Ag3PSe4 (No. 31) by r2SCAN meta-GGA => s11(0 K) 24.1 1/TPa, s22(0 K) 24.5 1/TPa, s33(0 K) 23.9 1/TPa, s12(0 K) -11.3 1/TPa, s13(0 K) -2.41 1/TPa, s23(0 K) -10.1 1/TPa
Au2SrO4 (No. 88) by r2SCAN meta-GGA => elastic compliance sum S11 + S12 at 0 K 6.20 1/TPa, s13(0 K) -1.96 1/TPa, s33(0 K) 5.22 1/TPa
anticotunnite Mg2Si by r2SCAN meta-GGA => s11(0 K) 10.2 1/TPa, s22(0 K) 9.58 1/TPa, s33(0 K) 8.39 1/TPa, s12(0 K) -1.88 1/TPa, s13(0 K) -1.50 1/TPa, s23(0 K) -2.06 1/TPa
Sc2CaO4 (No. 62) by r2SCAN meta-GGA => s11(0 K) 4.84 1/TPa, s22(0 K) 3.26 1/TPa, s33(0 K) 3.99 1/TPa, s12(0 K) -0.74 1/TPa, s13(0 K) -1.24 1/TPa, s23(0 K) -0.78 1/TPa
ZrBaN2 (No. 129) by r2SCAN meta-GGA => elastic compliance sum S11 + S12 at 0 K 5.02 1/TPa, s13(0 K) -2.66 1/TPa, s33(0 K) 10.2 1/TPa
InCdPS (No. 160) by r2SCAN+rVV10 => elastic compliance sum S11 + S12 at 0 K 8.12 1/TPa, s13(0 K) -3.01 1/TPa, s33(0 K) 11.1 1/TPa
Bi2Al4O9 (Pbam) by r2SCAN meta-GGA => s11(0 K) 6.80 1/TPa, s22(0 K) 6.28 1/TPa, s33(0 K) 4.44 1/TPa, s12(0 K) -2.55 1/TPa, s13(0 K) -0.88 1/TPa, s23(0 K) -1.11 1/TPa
AlScO3 perovskite (No. 62) by r2SCAN meta-GGA => s11(0 K) 2.79 1/TPa, s22(0 K) 4.28 1/TPa, s33(0 K) 3.00 1/TPa, s12(0 K) -1.17 1/TPa, s13(0 K) -0.53 1/TPa, s23(0 K) -1.06 1/TPa
FeB-type ZrGe by r2SCAN meta-GGA => s11(0 K) 6.63 1/TPa, s22(0 K) 6.84 1/TPa, s33(0 K) 4.41 1/TPa, s12(0 K) -2.99 1/TPa, s13(0 K) -0.97 1/TPa, s23(0 K) -1.10 1/TPa